rVV10 run on Bi₂S₂Te [C2/m, #12], uniaxially strained by -1.5% along [100] (remark: doubtful: it relaxed to a cell whose proportions differ from the given one's by over 8%) finished: lowest optical phonon frequency at Γ (imaginary shown as negative) = 42.73 cm⁻¹